First-principles data

Q: What does r2SCAN give for tetragonal Fe5Ir3 [No. 123] (remark: the crystal is unstable)?
A: The energy liberated by reaction with solid Al is 2.24 eV per Al atom.